DFT results

* LiMgAs (lithium magnesium arsenide) (space group F$\bar{4}$3m), conduction electrons: r2SCAN + spin-orbit coupling highest power factor over relaxation time (300 K) 7.4 ×10¹⁰ W/(m K² s), highest power factor over relaxation time (600 K) 20 ×10¹⁰ W/(m K² s), highest power factor over relaxation time (900 K) 37 ×10¹⁰ W/(m K² s)
* MgAsF$_{5}$ (space group Immm): PBEsol (remark: doubtful) mean distance to the nearest neighbour 1.928 Å, mean distance from the As site to its 4 nearest neighbours 2.065 Å